## AgMnSe2 (R3m), start: PBEsol
G0W0@PBEsol results
PBEsol+G0W0 quasiparticle lifetime of electrons 2 eV above the Fermi level: 2.1 fs
electron λ_inel (2 eV, G₀W₀ on PBEsol): 0.6 nm
quasihole lifetime at 2 eV from one-shot GW on top of PBEsol: 4.0 fs
hole λ_inel (2 eV, G₀W₀ on PBEsol): 1.1 nm
electron λ_inel (5 eV, G₀W₀ on PBEsol): 1.2 nm
ratio of majority-spin to minority-spin electron inelastic mean free paths at 2 eV (G0W0 on PBEsol): 20.6